Simulation summary

* monoclinic silicon(IV) sulfide (SiS₂) (P2₁/c): r2SCAN+D4 total spin moment per formula unit 0.00 μB
* monoclinic VHCl₄ (C2/c): r2SCAN+U+rVV10 total spin moment per formula unit 2.00 μB
* cubic Sc₂Ni (Fd3̄m): r2SCAN meta-GGA total spin moment per formula unit 0.00 μB
* monoclinic Sc₂CoNiO₆ (P2₁/c): GGA-PBEsol (remark: another spin order may be lower) total spin moment per formula unit 1.00 μB
* trigonal Co₃Ti₂Si (P3̄m1): GGA-PBEsol (remark: another spin order may be lower) total spin moment per formula unit 2.60 μB
* cubic CeRh₃ (Pm3̄m): r2SCANh total spin moment per formula unit 0.00 μB
* CoCu (P4/mmm): WC total spin moment per formula unit 1.67 μB
* thiospinel CuV₂S₄: GGA-PBE total spin moment per formula unit 0.00 μB
* tetragonal KAlSiS₄ (I4̄): r2SCAN meta-GGA total spin moment per formula unit 0.00 μB
* rhombohedral Li₉B₁₀C₁₀ (R3̄m): r2SCAN+D4 total spin moment per formula unit 0.00 μB
* trigonal Mn₂Co₃Al (P3̄m1): r2SCAN meta-GGA total spin moment per formula unit 8.02 μB
* orthorhombic Tl₄ZnCl₆ (Pmn2₁): r2SCAN+rVV10 total spin moment per formula unit 0.00 μB
* cubic Bi₃Al₅O₁₂ (Ia3̄d): PBE0 total spin moment per formula unit 0.00 μB
* tetragonal Y₂ZrIn (P4/mmm): r2SCAN meta-GGA total spin moment per formula unit 0.00 μB
* tetragonal Nb₂FeNi₉ (P4/mmm): SOGGA total spin moment per formula unit 4.23 μB
* Ce3GaN (Pm-3m): PBEsol+SOC total spin moment per formula unit 1.64 μB